Calculated properties

Formula & Space group & Theory & Result \\
\hline
BaPdH2Cl8 & P-1 & r²SCAN+rVV10 shifted to the HSE06 gap & refractive index at long wavelengths 2.09; electronic permittivity 4.38; refractive index at 589 nm 2.26; birefringence at long wavelengths 0.103; birefringence at 589 nm 0.135; onset of direct absorption at 1 per μm 2.60 eV \\
NbVPd & P-1 & DFT-r2SCAN & bulk modulus 195 GPa \\
Ba3CaSe4 & Cmmm & r²SCAN+rVV10 & computed band gap 2.2 eV \\
TiMnRhGe & F4̄3m, #216 & DFT-PBEsol & shear modulus (Hill average) 107.4 GPa; Young's modulus (Hill average) 278.6 GPa; elastic constant C11 376.5 GPa; elastic constant C12 154.3 GPa; elastic constant C44 105.0 GPa \\